Simulation summary

Compound & Space group & Method & Number of electrons in occupied 3d states per Co atom & E$_{F}$-referenced center of mass of the occupied Co 3d partial DOS [eV] & Number of electrons in occupied 4d states per Rh atom & E$_{F}$-referenced center of mass of the occupied Rh 4d partial DOS [eV] & Number of electrons in occupied 5s states per Sb atom & E$_{F}$-referenced center of mass of the occupied Sb 5s partial DOS [eV] \\
\hline
CoRhSb$_{2}$ & Pmma, no. 51 & r²SCAN & 8.0 & -1.83 & 8.5 & -2.80 & 1.6 & -9.99 \\